Sc2CoP (Amm2); r²SCAN; magnetic moment: 0.00 μB/formula unit